| crystal | symmetry | method | density [g/cm³] | cohesive energy [eV/atom] |
|---|---|---|---|---|
| Rb6Pd2Pt | P-3m1 | DFT (PBE) | 3.78 | 1.88 |